DFT results

Nb4W in Fmmm by DFT (PBEsol) → logarithmically averaged phonon energy ħω_log 14.5 meV, London magnetic penetration depth of the defect-free crystal 34 nm, clean-limit coherence length 57 nm, relative width of the superconducting gap distribution on the Fermi surface 43 %, product λ⟨ω²⟩ of EPC constant and mean square phonon frequency 283 meV²